DFT results

r2SCAN+rVV10 gives CaPtBe in P2$_{1}$/c, No. 14 a calculated density of 7.51 g/cc, an E$_{coh}$ of 4.76 eV/atom and an electronic density of states at the Fermi level N(E$_{F}$) of 0.381 per eV per atom.
r2SCAN+rVV10 predicts that BaUO$_{4}$ (barium uranate) in R-3m, No. 166 has a calculated density of 8.21 g/cc, an energy relative to competing phases of 64 meV/atom and an E$_{coh}$ of 6.69 eV/atom. Experiment gives BaUO4 (orthorhombic, Pbcm) a density of 7.56 g/cm³ (298 K).
r2SCAN+rVV10 gives KBa$_{2}$LaS$_{4}$ in Cmmm, No. 65 a calculated density of 3.91 g/cc, an energy relative to competing phases of 7 meV/atom and an E$_{coh}$ of 5.06 eV/atom.
r2SCAN+rVV10 gives Na3VCl6 in P63/mcm a calculated density of 2.11 g/cc, an energy relative to competing phases of 18 meV/atom and an E$_{coh}$ of 3.57 eV/atom.
r²SCAN predicts that Hf$_{2}$NiPt in P2$_{1}$/m, No. 11 has a calculated density of 14.58 g/cc, an energy relative to competing phases of 5 meV/atom, an E$_{coh}$ of 6.62 eV/atom and an electronic density of states at the Fermi level N(E$_{F}$) of 0.52 per eV per atom.
r2SCAN+U gives Co$_{2}$V$_{2}$O$_{7}$ (cobalt pyrovanadate) in C2/m, No. 12 a calculated density of 4.17 g/cc and an energy relative to competing phases of 24 meV/atom.
r²SCAN predicts that LaEuO2S in P3m1 has a calculated density of 6.30 g/cc, an energy relative to competing phases of 16 meV/atom and an E$_{coh}$ of 6.08 eV/atom.
r²SCAN gives TlAuS2 in P4/mbm a calculated density of 7.67 g/cc, an energy relative to competing phases of 12 meV/atom and an E$_{coh}$ of 3.10 eV/atom.
PBE gives La$_{2}$Ir$_{3}$Si$_{2}$ in Cmcm, No. 63 a calculated density of 10.65 g/cc, an E$_{coh}$ of 6.60 eV/atom and an electronic density of states at the Fermi level N(E$_{F}$) of 0.73 per eV per atom.
r²SCAN gives Li$_{2}$PtH$_{2}$ in Immm, No. 71 a calculated density of 7.10 g/cc, an energy relative to competing phases of -28 meV/atom and an electronic density of states at the Fermi level N(E$_{F}$) of 0.07 per eV per atom.